compound, space group, theory, result
CaZnOS, Pnma, r2SCAN, volume of the conventional unit cell (16 atoms) 281.4 Å³
Lu12BiTa3O28, P2, r2SCANh, unit cell volume 563.6 Å³; number of atoms in the cell 44; volume per atom 12.81 Å³